First-principles data

PBE predicts that half-Heusler SnNiHf (F-43m) has a conventional cell volume of 228.7 Å³, a number of formula units Z of 4 and a volume per atom of 19.06 Å³.
LDA gives α-Co (P6_3/mmc) a conventional cell volume of 20.22 Å³ and a number of atoms in the cell of 2.
PBE+SOC predicts that InN (F-43m) has a conventional cell volume of 131.8 Å³, a number of atoms in the cell of 8 and a volume per atom of 16.47 Å³.
r²SCAN+rVV10 gives AlHo3C3 (Pmma) a conventional cell volume of 242.6 Å³, a number of atoms in the cell of 14 and a volume per atom of 17.33 Å³.